First-principles data

## MnBr2 (space group Pnnm)
r2SCAN+U+rVV10 results
net magnetic moment μ: 0.00 μB per atom

## K4CuO2I2 (space group Fmmm)
r2SCAN+rVV10 results
net magnetic moment μ: 0.00 μB per atom

## Ni5Zr3Te6 (space group Cm)
r2SCAN+rVV10 results
net magnetic moment μ: 0.00 μB per atom

## Pa2Ti (space group P-3m1)
optB86b-vdW results
net magnetic moment μ: 0.00 μB per atom

## CrBS3 (space group R-3c)
r2SCAN results
net magnetic moment μ: 0.00 μB per atom

## Hg3AsBr3 (space group P-3m1)
HSE06+D3 results
net magnetic moment μ: 0.00 μB per atom

## Zn2OF2 (space group R3m)
rev-vdW-DF2 results
net magnetic moment μ: 0.00 μB per atom

## Ca4Ta2O9 (space group P-3c1)
r2SCAN results
net magnetic moment μ: 0.00 μB per atom

## SrTeS3 (space group P212121)
r2SCAN results
net magnetic moment μ: 0.00 μB per atom

## BaMn2N2 (space group I-4m2)
r2SCAN results
net magnetic moment μ: 0.00 μB per atom

## half-Heusler ZrPtSn
PBE0 results
net magnetic moment μ: 0.00 μB per atom

## ordered CuHgSeI0.5Br0.5 (space group Pmma)
HSE06+D3 results
net magnetic moment μ: 0.00 μB per atom